Simulation summary

compound & symmetry & method & result & measured \\
\hline
CsRbTlCl3 & P21/m & r²SCAN+rVV10 shifted to the HSE06 gap & refractive index in the long-wavelength limit 1.73; high-frequency dielectric constant 2.99; index of refraction n for 589 nm light 1.76; birefringence Δn at long wavelengths 0.027; birefringence Δn at 589 nm 0.029; νd 27 & - \\
O12Ti3W2 & Pbcn & r²SCAN shifted to the HSE06 gap & refractive index in the long-wavelength limit 2.06; high-frequency dielectric constant 4.22; index of refraction n for 589 nm light 2.14; birefringence Δn at long wavelengths 0.019; birefringence Δn at 589 nm 0.024; νd 16 & - \\
delta-manganese orthogermanate & - & r²SCAN+U shifted to the HSE06 gap & refractive index in the long-wavelength limit 2.00; high-frequency dielectric constant 3.99; index of refraction n for 589 nm light 2.04; birefringence Δn at long wavelengths 0.027; birefringence Δn at 589 nm 0.028; E_onset (direct absorption, α = 1/μm) 3.73 eV & refractive index = 2.04 (high-pressure form, orthorhombic, mean index) \\
PbPtTeO6 & P-31c & r²SCAN shifted to the HSE06 gap & refractive index in the long-wavelength limit 2.22; high-frequency dielectric constant 4.93; index of refraction n for 589 nm light 2.31; birefringence Δn at long wavelengths 0.101; birefringence Δn at 589 nm 0.113; νd 17 & - \\
Cl6Cs2RbRu & Fm-3m & r²SCAN+rVV10 shifted to the HSE06 gap & refractive index in the long-wavelength limit 1.75; high-frequency dielectric constant 3.08; index of refraction n for 589 nm light 1.87; E_onset (direct absorption, α = 1/μm) 2.21 eV; calculated absorption onset energy minus bandgap 0.14 eV; E_onset (direct absorption, α = 10/μm) 2.33 eV & - \\
Tl2VI2Br4 & Immm & r²SCAN+U+rVV10 shifted to the HSE06 gap & refractive index in the long-wavelength limit 2.54; high-frequency dielectric constant 6.47; index of refraction n for 589 nm light 2.78; birefringence Δn at long wavelengths 0.139; birefringence Δn at 589 nm 1.010; E_onset (direct absorption, α = 1/μm) 1.35 eV & - \\
C12H19Cl3O2 & P2_1 & r²SCAN+rVV10 shifted to the HSE06 gap & refractive index in the long-wavelength limit 1.62; high-frequency dielectric constant 2.63; index of refraction n for 589 nm light 1.64; birefringence Δn at long wavelengths 0.048; birefringence Δn at 589 nm 0.052; νd 59 & - \\
BrCs4H2I & P2/m & r²SCAN+rVV10 shifted to the HSE06 gap & refractive index in the long-wavelength limit 1.68; high-frequency dielectric constant 2.83; index of refraction n for 589 nm light 1.72; birefringence Δn at long wavelengths 0.017; birefringence Δn at 589 nm 0.020; νd 24 & - \\
Br5CoK2 & I4mm & r²SCAN+U+rVV10 shifted to the HSE06 gap & refractive index in the long-wavelength limit 3.14; high-frequency dielectric constant 9.86; index of refraction n for 589 nm light 1.04; birefringence Δn at long wavelengths 1.456; birefringence Δn at 589 nm 0.862; E_onset (direct absorption, α = 1/μm) 0.63 eV & - \\
H2KO3PS & Cm & r²SCAN shifted to the HSE06 gap & refractive index in the long-wavelength limit 1.67; high-frequency dielectric constant 2.78; index of refraction n for 589 nm light 1.69; birefringence Δn at long wavelengths 0.136; birefringence Δn at 589 nm 0.146; νd 45 & - \\
Cl6Cs2MgV & P-3m1 & r²SCAN+U+rVV10 shifted to the HSE06 gap & refractive index in the long-wavelength limit 1.70; high-frequency dielectric constant 2.90; index of refraction n for 589 nm light 1.72; birefringence Δn at long wavelengths 0.016; birefringence Δn at 589 nm 0.017; νd 52 & - \\
C12H10O2S2 & P21/c & r²SCAN+rVV10 shifted to the HSE06 gap & refractive index in the long-wavelength limit 1.91; high-frequency dielectric constant 3.66; index of refraction n for 589 nm light 2.02; birefringence Δn at long wavelengths 0.255; birefringence Δn at 589 nm 0.294; E_onset (direct absorption, α = 1/μm) 2.87 eV & - \\